DFT-r2SCAN gives ScAg5Zn2 in Amm2 a per-atom electron population of the occupied Sc(3d) states of 2.0, an occupied Sc 3d band centre relative to E_F of -2.06 eV, a per-atom electron population of the occupied Ag(4d) states of 9.8, an occupied Ag 4d band centre relative to E_F of -5.14 eV, a per-atom electron population of the occupied Zn(3d) states of 10 and an occupied Zn 3d band centre relative to E_F of -7.56 eV.
DFT-r2SCAN predicts that Ti3VC4 in I4/mmm has a bulk elastic modulus of 277 GPa.
HSE06+D3(BJ) predicts that Sn5SSe5Te4 in P3m1 (+1% biaxial strain in the (0001) plane) has an electronic density of states near the Fermi level (within about 0.4 eV) of 0.132 states/eV per atom.
r2SCAN+rVV10 predicts that C₉H₁₃ClNO₂P in No. 2 has a cell volume per atom of 9.9 Å³ per atom.
r2SCAN+rVV10 gives copper zinc aluminum telluride (CuZn₂AlTe₄) in No. 82 a theoretical density of 5.51 g cm⁻³, a formation energy ΔE_cp relative to the most competing phases of 1 meV per atom and a cohesive energy (E_coh) of 3.12 eV atom⁻¹.
r2SCAN with HSE06 band edges predicts that the K_Ba defect in barium titanium nitride (Ba₄TiN₄) in No. 2 (Wyckoff 2i, x = 0.25, y = 0.73, z = 0.46, at equilibrium with the decomposition phases) has a ΔE_f(q = 0) with the Fermi energy at the VBM of 1.61 eV and a ΔE_f(q = -1) with the Fermi energy at the VBM of 1.63 eV.
DFT-HSE06 predicts that lithium strontium arsenide (LiSrAs) in No. 62 has a calculated VBM–CBM gap of 1.72 eV.
r2SCAN+rVV10 gives a SeO₂(100)/Ta₂O₅(100) junction a work of separation (WoS) of 0.50 J/m², a minimum distance across the interface d_min of 2.22 Å and an interface dipole of -0.74 eV.
DFT-r2SCAN predicts that LaZrCu₁₀ intermetallic in No. 47 has a magnitude of e²qQ/h at the Zr site of 25.5 MHz and a highest nuclear quadrupole resonance frequency of zirconium of 7.37 MHz.
r2SCAN+U predicts that FeSb4O12 in P1 has a ratio of bulk to shear moduli (K/G) of 1.54, a P-wave velocity V_P of 6.11 km s⁻¹, a transverse sound velocity of 3.61 km s⁻¹, an average elastic wave velocity v_m of 3.99 km s⁻¹, a Debye temp. of 518 K and a minimal lattice thermal conductivity (k_min) of 1.4 W/mK.
r2SCAN with HSE06 band edges predicts that the S_As defect in Al₅As₃S₃ in No. 25 (1c site at fractional coordinates (0.5, 0, 0.26), growth optimized for forming this defect) has a formation energy for E_F in the middle of the band gap of 0.30 eV.
DFT-PBEsol gives Ca₃Mg intermetallic in No. 63 (uniaxial [001] strain of +1.5%) an electronic density of states near the Fermi level (within about 0.2 eV) of 1.291 states/eV per atom.
DFT-r2SCAN gives Y4O4S3 in Amm2 (remark: signs depend on the cell's orientation) a bare electronic contribution to r13 of 0.51 pm/V, a bare electronic contribution to r51 of 0.81 pm/V, a bare electronic contribution to r33 of 0.40 pm/V, a bare electronic contribution to r42 of 0.08 pm/V and a bare electronic contribution to r23 of 0.07 pm/V.
r2SCAN+rVV10 with HSE06 band edges predicts that the As_S defect in ZrS₃ (zirconium trisulfide) in No. 11 (2e Wyckoff site, (x, y, z) = (0.03, 0.25, 0.83)) has a ZPL position for hole capture by a center of charge -1 of 1.32 eV, a lattice reorganization energy λ (h⁺ capture, initial q = -1) of 0.27 eV, an average phonon energy for hole capture in charge state -1 of 32 meV, a lower-bound Huang-Rhys factor for capture of a hole by the defect with charge -1 of 8.4, a ΔE_b (classical, nonradiative hole capture, q = -1) of 1.04 eV and a photoluminescence peak energy for radiative recombination of a valence-band hole with the defect in charge state -1 of 1.05 eV.
r2SCAN+DMFT at 600 K gives MnAg2Au2 in C2/m (double counting: following, bands: r2scan, kelvin: 600) a magnetic-ion character at the poorer band edge in DMFT, set to 0 if gapless or if a wide band determines the gap of 0.00 %.
r2SCAN with HSE06 band edges gives the Cl_O defect in V₂O₃(SeO₄)₂ in No. 15 (8f site at (0.15, 0.12, 0.91), in equilibrium with the host's decomposition products) a ΔE_f(q = +1) with the Fermi energy at the VBM of -0.11 eV, a ΔE_f(q = 0) with the Fermi energy at the VBM of 2.37 eV and a ΔE_f(q = -1) with the Fermi energy at the VBM of 5.42 eV.